DFT results

With r²SCAN+rVV10, we obtain for CdCl2 (0001) [R-3m] with a PdTe (10-10) [P63/mmc] overlayer a shortest distance across of 3.63 Å and an interface dipole of 0.0970 eV.

With r²SCAN+U, we obtain for F8MoRbSn2 (P-1, No. 2) an energy above hull of 42 meV/atom, a density of 4.49 g/cm³ and a formation energy with spin-orbit coupling of -2.626 eV/atom.